When trigonal Sn₃SSe₅ (No. 156) is calculated with rev-vdW-DF2, the cell volume is 236.7 Å³ and the number of formula units Z is 1.
When tetragonal calcium acetylide (No. 139) is calculated with vdW-DF2, the cell volume is 99.78 Å³ and the number of formula units Z is 2.
We ran GFN1-xTB (tight binding) on rhombohedral InGa₃Al₄P₈ (No. 160) and found that its unit cell volume (hexagonal axes) is 1068 Å³ and its number of formula units Z is 3.
When orthorhombic CoNi₃Si₂ (No. 26) is calculated with PBEsol, the volume of the unit cell is 127.2 Å³ and the number of atoms in the cell is 12.